Calculated properties

We ran r2SCAN on Mg3Sr2Ba2 (R-3m) and found that its permittivity at 633 nm (ε1) is -3.8 and its permittivity at 633 nm (ε2) is 8.6. We ran r2SCAN on SrRhPdGe2 (P4/nmm) and found that its permittivity at 633 nm (ε1) is -6.7 and its permittivity at 633 nm (ε2) is 16. When IrZrSc (Pnma) is calculated with r2SCAN, the permittivity at 633 nm (ε1) is 5.9 and the permittivity at 633 nm (ε2) is 17. We ran r2SCAN on Ce3CBi (Pm-3m) and found that its permittivity at 633 nm (ε1) is 4.0 and its permittivity at 633 nm (ε2) is 8.4. We ran r2SCAN on MgY3N (Pm-3m) and found that its permittivity at 633 nm (ε1) is 5.9 and its permittivity at 633 nm (ε2) is 14. When Ga3ZnAg (Cmcm) is calculated with r2SCAN, the permittivity at 633 nm (ε1) is -29 and the permittivity at 633 nm (ε2) is 41. We ran r2SCAN on La6NiRhIr2 (R3) and found that its permittivity at 633 nm (ε1) is 3.3 and its permittivity at 633 nm (ε2) is 16. We ran r2SCAN on Zr6C2N (P-31m) and found that its permittivity at 633 nm (ε1) is 1.6 and its permittivity at 633 nm (ε2) is 14.